Calculated properties

Calculations on HfWO4 in P4/mmm, No. 123 with DFT-PBE yield a volume of the unit cell (6 atoms) of 63.41 Å³.
With DFT-r2SCAN, we obtain for Zn3In2O6 in P1, No. 1 a volume of the unit cell (Z = 4) of 553.5 Å³.
With DFT-r2SCAN, we obtain for CsK2Sb in Fm-3m, No. 225 a volume of the unit cell of 644.5 Å³ and a number of atoms in the cell of 16.
Calculations on HfNbSn in Fmm2, No. 42 with TM yield a volume of the unit cell (Z = 4) of 238.9 Å³.